Within DFT (r2SCAN), InTi3N2 (space group P63/mmc) is found to have a lowest plasma frequency ω_p along any direction of 2.61 eV, a highest Drude plasma frequency along any direction of 2.91 eV, an ω_p (E ∥ a) of 2.91 eV, a plasma frequency along the b axis of 2.91 eV, an unscreened plasma frequency along c of 2.61 eV and an rms Fermi velocity of 2.64 10⁵ m/s.